orthorhombic Tl2CuVSe4 (space group No. 70)
functional: r2SCAN+rVV10
formation energy: -0.6 eV/atom

baddeleyite-type HfO2 (−111)–Mo (110) interface
functional: r2SCAN+rVV10
remark: this method failed a lab check: a work of adhesion's change between two substrates
work of separation: 1.77 J/m²
work of adhesion (at most twice the metal's surface energy): 1.77 J/m²
contact angle: 118 degrees

monoclinic Sr2NpPuO6 (space group No. 14), Np-237 Moessbauer spectrometry
functional: r2SCAN
isomer shift against NpAl2 (Np): -11 mm/s

AuGaO2 (space group R-3m), (01-12) surface, ending in O over AuGa
functional: r2SCAN
filled surface states above valence top: 0.11 eV
tensile surface stress averaged over directions: 1.9 N/m

cubic Zn2C (space group No. 225)
functional: LDA
formation energy: 0.7 eV/atom

monoclinic AgMnCl5 (space group No. 9)
functional: r2SCAN+U+rVV10
calculated band gap: 0.5 eV

triclinic C8H9IN2O3 (space group No. 2)
functional: HSE06+D3
remark: doubtful
hole mass (harmonic mean over directions): 4.187 m_e

BaSrAsH (space group P63mc)
functional: r2SCAN+rVV10
energy above hull: 74 meV/atom
cohesive energy: 3.45 eV/atom
density: 4.18 g/cm³

orthorhombic Rb2NaAu7 (space group No. 65)
functional: r2SCAN
shear modulus: 13 GPa
Young's modulus: 36 GPa

orthorhombic LiLa2Ge3 (space group No. 69)
functional: r2SCAN+rVV10
remark: with most of the surface rearranged
elongation of the equilibrium shape: 1.21
flatness of the equilibrium shape: 1.028
share of the equilibrium shape on its main form of face: 39 %
mean surface energy of the equilibrium shape: 1.03 J/m²
formation energy of a 5 nm particle: -0.664 eV per atom
sphericity of the equilibrium shape: 0.95

orthorhombic In2SiSe4 (space group No. 23)
functional: r2SCAN+rVV10
volume: 29 Å³/atom

SrCaSi (space group Pnma)
functional: r2SCAN
density: 2.85 g/cm³
energy above competing phases: -19 meV/atom
cohesive energy: 3.40 eV/atom

monoclinic Ag3MnPd3O8 (space group No. 12)
functional: r2SCAN
states at the Fermi level per eV per atom of its element (Ag 4d): 0.004
states at the Fermi level per eV per atom of its element (Mn 3d): 0.010
states at the Fermi level per eV per atom of its element (Pd 4d): 0.046
states at the Fermi level per eV per atom of its element (O 2p): 0.011

Pnma CoB(001) on I41/amd LuVO4(110)
functional: r2SCAN+rVV10 with HSE06 band edges
remark: this method failed a lab check: a barrier's change between two metals on one substrate
electron barrier: 0.47 eV
hole barrier: 3.95 eV

ScNiC2 (space group Amm2)
functional: PBEsol
volume: 10 Å³/atom

rhombohedral AgBi2RuO6 (space group No. 146)
functional: HSE06
calculated least direct gap: 1.75 eV